formula, symmetry, functional, result
MnAu2, C2/m, optPBE-vdW, unit cell volume (Z = 4) 206.5 Å³
Mg6Pd3Sn, "P4/mmm, no. 123", r²SCAN, unit-cell volume (Z = 1) 186.8 Å³; volume per atom 18.68 Å³
Zn2SnGeN4, I-4, HSE, unit-cell volume (16 atoms) 197.9 Å³
Ag2InAlS2Se2, "C2, no. 5", r2SCANh, unit cell volume 390.9 Å³; number of formula units Z 2
Ce2NiSe4, "P21/m, no. 11", r²SCAN, conventional cell volume (Z = 2) 333.6 Å³
Hf4ZnGaN2, "P-6m2, no. 187", PET-OMAD-S (machine-learned potential), cell volume 121.1 Å³; number of atoms in the cell 8; volume per atom 15.14 Å³
SnGe, R-3m, GFN1-xTB (tight binding), "unit cell volume (hexagonal axes, 12 atoms) 343.8 Å³; volume per atom 28.65 Å³"
low-temperature LaIr2Si2, -, GGA-PBEsol, unit cell volume (10 atoms) 172.4 Å³; volume per atom 17.24 Å³
columbite TiO2, -, PET-MAD-S 1.6+D3(BJ) (machine-learned potential), unit cell volume (12 atoms) 121.6 Å³
Li4Ag2In, C2/m, GGA-PBEsol, cell volume V (14 atoms) 233.2 Å³; volume per atom 16.66 Å³
LuTaO4, "P21, no. 4", GGA-PBE, unit-cell volume (12 atoms) 138.2 Å³
Mg3AsH3, "Pm-3m, no. 221", GGA-PBEsol, volume of the unit cell (Z = 1) 117.6 Å³
L21 VFe2Ga, -, PET-OMAD-S (machine-learned potential), cell volume 179.9 Å³; number of formula units Z 4; volume per atom 11.24 Å³
Mn5O8, C2/m, GGA-PBEsol, cell volume (26 atoms) 259.6 Å³
BaCr2Te4, "R-3m, no. 166", r²SCAN, conventional cell volume (hexagonal axes) 642.0 Å³; number of formula units Z 3
NbHf2Se2Te4, "P3m1, no. 156", r2SCAN+rVV10, cell volume 256.4 Å³; number of atoms in the cell 9